{"formula": "Cu2BeSiSe2S2", "sg": "P1", "xc": "HSE06", "total spin moment [μB per formula unit]": 0.00}
{"formula": "Ta2CrMn3", "sg": "R-3m", "xc": "vdW-DF-cx", "total spin moment [μB per formula unit]": 2.54}
{"formula": "CsCuTiSe3", "sg": "Cmc21", "xc": "r2SCAN+rVV10", "total spin moment [μB per formula unit]": 0.00}
{"formula": "Rb4IrO4", "sg": "C2/m", "xc": "r²SCAN", "total spin moment [μB per formula unit]": 0.00}